{"compound": "L10 NiPt", "space_group": "P4/mmm", "method": "PBEsol", "resistivity at 300 K [μΩ cm]": 4.4}